Q: What does r2SCAN with HSE06 band edges give for the point defect Sb_Ge in Al2Ge2O7 [No. 15]?
A: The (+/0) thermodynamic transition level above the valence band edge is 3.68 eV, the (+/0) thermodynamic transition level below the conduction band edge is 1.94 eV, the (0/-) thermodynamic transition level above the valence band edge is 3.72 eV and the (0/-) thermodynamic transition level below the conduction band edge is 1.90 eV.

Task: estimate the r2SCAN with HSE06 band edges result for the point defect C_O in Sr3W2O9 [No. 15] (Wyck. 8f, x/a = 0.24, y/b = 0.43, z/c = 0.26).
Answer: (4+/2+) thermodynamic transition level above the valence band edge 2.57 eV, (4+/2+) thermodynamic transition level below the conduction band edge 1.73 eV, (2+/+) thermodynamic transition level above the valence band edge 2.73 eV and (2+/+) thermodynamic transition level below the conduction band edge 1.57 eV

Task: estimate the DD-RSH-CAM result for the point defect Al_Sn in Al4SnO7 [No. 31].
Answer: (+/0) thermodynamic transition level above the valence band edge 4.16 eV, (+/0) thermodynamic transition level below the conduction band edge 2.06 eV, (0/-) thermodynamic transition level above the valence band edge 5.42 eV and (0/-) thermodynamic transition level below the conduction band edge 0.80 eV

Q: What does r2SCAN with HSE06 band edges give for the point defect Bi_La in Ba2LaBiO6 [No. 12] (remark: further charges may be stable)?
A: The (2+/0) thermodynamic transition level above the valence band edge is 1.75 eV and the (2+/0) thermodynamic transition level below the conduction band edge is 1.75 eV.

Q: What does HSE06 hybrid DFT give for the Cl_Te–Cl_Te pair in zinc blende ZnTe (remark: the host may rearrange around Cl_Te–Cl_Te(0))?
A: The (2+/0) thermodynamic transition level above the valence band edge is 1.27 eV and the (2+/0) thermodynamic transition level below the conduction band edge is 0.97 eV.

Q: What does HSE06 hybrid DFT give for the point defect Se_i in KCu2NbSe4 [No. 40]?
A: The (0/-) thermodynamic transition level above the valence band edge is 2.00 eV and the (0/-) thermodynamic transition level below the conduction band edge is 0.21 eV.

Task: estimate the HSE06 hybrid DFT result for the point defect Va_O in β-boric oxide [No. 36] (site 4a: 0 0.25 0.93) (remark: further charges may be stable).
Answer: (2+/0) thermodynamic transition level above the valence band edge 3.68 eV, (2+/0) thermodynamic transition level below the conduction band edge 6.96 eV, (0/-) thermodynamic transition level above the valence band edge 7.08 eV, (0/-) thermodynamic transition level below the conduction band edge 3.55 eV, (-/2-) thermodynamic transition level above the valence band edge 7.31 eV and (-/2-) thermodynamic transition level below the conduction band edge 3.33 eV

Task: estimate the r2SCAN with HSE06 band edges result for the point defect As_Se in RhSbSe [No. 198].
Answer: (0/-) thermodynamic transition level above the valence band edge 0.01 eV and (0/-) thermodynamic transition level below the conduction band edge 1.18 eV

Q: What does r2SCAN with HSE06 band edges give for the point defect N_O in ordered In1.75Ga0.25O3 [No. 15] (Wyck. 8f, x/a = 0.1, y/b = 0.13, z/c = 0.74)?
A: The (3+/2+) thermodynamic transition level above the valence band edge is 1.15 eV, the (3+/2+) thermodynamic transition level below the conduction band edge is 1.51 eV, the (0/-) thermodynamic transition level above the valence band edge is 1.91 eV and the (0/-) thermodynamic transition level below the conduction band edge is 0.75 eV.

Task: estimate the DD-RSH-CAM result for O on N's site in Be2PN3 [Cmc21] (site 8b at 0.16 0.17 0.38).
Answer: (+/-) thermodynamic transition level above the valence band edge 5.47 eV and (+/-) thermodynamic transition level below the conduction band edge 1.85 eV

Q: What does HSE06 hybrid DFT give for the point defect Ca_i in chromatite (calcium chromate(VI)) (remark: further charges may be stable)?
A: The (2+/+) thermodynamic transition level above the valence band edge is 2.50 eV, the (2+/+) thermodynamic transition level below the conduction band edge is 1.19 eV, the (+/0) thermodynamic transition level above the valence band edge is 2.60 eV and the (+/0) thermodynamic transition level below the conduction band edge is 1.10 eV.

Q: What does r2SCAN with HSE06 band edges give for the point defect Va_Cu in BaCu2SnS4 (copper barium tin sulfide) [No. 152]?
A: The (0/-) thermodynamic transition level above the valence band edge is 0.07 eV and the (0/-) thermodynamic transition level below the conduction band edge is 1.53 eV.

Task: estimate the HSE06 hybrid DFT result for the point defect W_Nb in Ba2LaNbO6 [No. 12] (remark: further charges may be stable).
Answer: (+/0) thermodynamic transition level above the valence band edge 3.75 eV, (+/0) thermodynamic transition level below the conduction band edge 0.83 eV, (0/-) thermodynamic transition level above the valence band edge 4.33 eV and (0/-) thermodynamic transition level below the conduction band edge 0.25 eV

Task: estimate the HSE06 hybrid DFT result for Te on Ga's site in Ga2TeS2 [Cc] (site 4a at 0 0.07 0) (remark: further charges may be stable).
Answer: (3+/2+) thermodynamic transition level above the valence band edge 0.05 eV, (3+/2+) thermodynamic transition level below the conduction band edge 2.48 eV, (2+/+) thermodynamic transition level above the valence band edge 0.08 eV, (2+/+) thermodynamic transition level below the conduction band edge 2.45 eV, (+/-) thermodynamic transition level above the valence band edge 1.26 eV and (+/-) thermodynamic transition level below the conduction band edge 1.27 eV

Q: What does HSE06 hybrid DFT give for the Mn_Ga–In_Ga pair in alpha-gallium(III) nitride?
A: The (2+/+) thermodynamic transition level above the valence band edge is 0.42 eV, the (2+/+) thermodynamic transition level below the conduction band edge is 2.77 eV, the (+/0) thermodynamic transition level above the valence band edge is 0.86 eV, the (+/0) thermodynamic transition level below the conduction band edge is 2.34 eV, the (0/-) thermodynamic transition level above the valence band edge is 1.75 eV and the (0/-) thermodynamic transition level below the conduction band edge is 1.45 eV.

Task: estimate the r2SCAN with HSE06 band edges result for Si vacancy in 4H-SiC [P63mc] (site 2a at 0 0 0).
Answer: (2+/+) thermodynamic transition level above the valence band edge 1.43 eV, (2+/+) thermodynamic transition level below the conduction band edge 1.72 eV, (-/2-) thermodynamic transition level above the valence band edge 2.52 eV, (-/2-) thermodynamic transition level below the conduction band edge 0.62 eV, (2-/3-) thermodynamic transition level above the valence band edge 2.90 eV and (2-/3-) thermodynamic transition level below the conduction band edge 0.24 eV

Task: estimate the r2SCAN meta-GGA result for the point defect C_Si in low quartz (silicon dioxide).
Answer: (+/0) thermodynamic transition level above the valence band edge 0.06 eV

Q: What does r2SCAN+rVV10 with HSE06 band edges give for the point defect Va_F in Sn(PF6)F [No. 1] (site 1a: 0.54 0.92 0.87) (remark: further charges may be stable)?
A: The (+/-) thermodynamic transition level above the valence band edge is 4.05 eV and the (+/-) thermodynamic transition level below the conduction band edge is 2.19 eV.

Q: What does HSE06 hybrid DFT give for the Va_Y–Va_O pair in cubic yttrium(III) oxide [No. 206] (remark: at or just beyond a band edge in HSE06)?
A: The (3-/4-) thermodynamic transition level above the valence band edge is 5.91 eV and the (3-/4-) thermodynamic transition level below the conduction band edge is -0.25 eV.

Q: What does r2SCAN+rVV10 with HSE06 band edges give for the point defect Se_As in Ge2SiAs3 [No. 12] (4i site at (0.34, 0, 0.33))?
A: The (+/0) thermodynamic transition level above the valence band edge is 1.06 eV and the (+/0) thermodynamic transition level below the conduction band edge is 0.04 eV.

Q: What does HSE06 hybrid DFT give for the point defect Al_Be in alpha-beryllium diiodide [No. 72] (remark: further charges may be stable)?
A: The (+/-) thermodynamic transition level above the valence band edge is 2.97 eV and the (+/-) thermodynamic transition level below the conduction band edge is 1.81 eV.

Task: estimate the HSE06 hybrid DFT result for the point defect F_S in stannite Ag2CdSnS4 (remark: further charges may be stable).
Answer: (+/-) thermodynamic transition level above the valence band edge 1.21 eV and (+/-) thermodynamic transition level below the conduction band edge 0.10 eV

Task: estimate the r2SCAN with HSE06 band edges result for the point defect F_S in ordered CaSe0.2S0.8 [No. 12] (4i site at (0.4, 0, 0.1)).
Answer: (+/0) thermodynamic transition level above the valence band edge 3.18 eV and (+/0) thermodynamic transition level below the conduction band edge 0.05 eV

Task: estimate the r2SCAN+rVV10 with HSE06 band edges result for the point defect Va_P in B1 lanthanum monophosphide (remark: further charges may be stable; Its formation energy is below zero at every Fermi level, so either the crystal takes up this defect in bulk, or a competing phase that would limit it isn't listed).
Answer: (3+/2+) thermodynamic transition level above the valence band edge 0.10 eV and (3+/2+) thermodynamic transition level below the conduction band edge 0.02 eV